Calculated properties

triclinic calcium chromium niobium oxide (Ca₁₆Cr₁₅NbO₄₈) (P1̄) by r²SCAN+U (remark: the magnetic order is undecided) -> total spin moment 7.00 μB per formula unit
rhombohedral zirconium nitride (Zr₃N₂) (R3̄c) by r2SCAN meta-GGA -> magnetic moment 0.00 μB/formula unit
rhombohedral Sr₂Mg₁₂Mn₄Rh₉Pd₈ (R3m) by r²SCAN+rVV10 -> magnetic moment 0.19 μB/formula unit
hexagonal zirconium aluminum carbide (Zr₂Al₃C₄) (P6₃/mmc) by r2SCAN meta-GGA -> total magnetic moment per formula unit 0.00 μB
monoclinic cesium iron sulfide (Cs₃Fe₂S₄) (P2/m) by r2SCAN meta-GGA -> total spin moment 0.00 μB/formula unit
orthorhombic PtSbP (Pbca) by HSE06+D3 -> magnetic moment 0.00 μB/formula unit
LaYMo2N6 (Pbca) by r2SCAN meta-GGA -> M_tot 0.00 μB per formula unit
rhombohedral manganese(III) sulfide (R3̄c) by DFT-LDA -> magnetic moment 0.00 μB/formula unit
trigonal Ho₂O₂Se (P3̄m1) by optB86b-vdW (remark: 4f moments left out) -> net magnetic moment 0.00 μB per formula unit
monoclinic cadmium orthotellurate by r²SCAN+rVV10 -> total spin moment 0.00 μB/formula unit
tetragonal scandium niobium germanide (ScNbGe) (P4/nmm) by r2SCAN meta-GGA -> magnetic moment per formula unit 0.62 μB
hexagonal iron vanadium molybdenum oxide (FeVMoO₇) (P6₃) by r²SCAN+U -> magnetic moment per formula unit 0.00 μB
orthorhombic Cu₃CrTe₂S₂ (Cmm2) by r2SCAN meta-GGA -> net magnetic moment 0.00 μB per formula unit
rhombohedral nickel platinum hydride (NiPt₃H₂) (R3̄m) by r2SCAN meta-GGA (remark: the magnetic order is undecided) -> total spin moment 0.38 μB/formula unit
orthorhombic lithium titanium nitride (LiTi₂N₃) (Immm) by DFT (PBEsol) -> total magnetic moment 0.00 μB/formula unit
cubic manganese iron rhodium silicide (Mn₄Fe₇RhSi₄) (P4̄3m) by DFT-LDA (remark: another spin order may be lower) -> net moment 12.99 μB/formula unit
tetragonal Mn-Pt-In compound MnPt₆In (P4/mmm) by r²SCAN+SOC -> magnetic moment per formula unit 4.46 μB
Sc6GeS4 (Cmcm) by r2SCAN meta-GGA -> magnetic moment 0.00 μB/formula unit
monoclinic barium lanthanum antimonide (Ba₃La₂Sb₄) (P2₁/m) by r2SCAN meta-GGA -> M_tot per f.u. 0.00 Bohr magnetons
Ca2FeGaO6 (P21/c) by r²SCAN+U (remark: the magnetic order is undecided) -> net moment 0.00 μB/formula unit
β-bismuth(III) oxide by r²SCANh -> total spin moment 0.00 μB per formula unit
orthorhombic calcium zinc germanide (Ca₂ZnGe) (Amm2) by r2SCAN meta-GGA -> total magnetic moment per formula unit 0.00 μB
orthorhombic Co-Pt-Ni compound CoPt₆Ni₅ (Immm) by r2SCAN meta-GGA -> total magnetic moment 8.86 μB per formula unit
rhombohedral rubidium samarium oxide (RbSmO₂) (R3̄m) by DFT (PBE) (remark: 4f moments left out) -> total spin moment per formula unit 0.00 μB